| Formula | Symmetry | Theory | Result |
|---|---|---|---|
| Zn3CrN4 | Pmn21 | DFT (r2SCAN) | theoretical energy gap 1.30 eV |
| Cd5TeS4 | R3m | HSE06 + spin-orbit coupling | thermoelectric power of the undoped crystal parallel to the a axis at 300 K -56 μV K⁻¹; thermoelectric power of the undoped crystal parallel to the a axis at 600 K -39 μV K⁻¹; thermoelectric power of the undoped crystal parallel to the a axis at 900 K -42 μV K⁻¹; intrinsic S_cc(300 K) -643 μV K⁻¹; intrinsic S_cc(600 K) -399 μV K⁻¹; intrinsic S_cc(900 K) -322 μV K⁻¹ |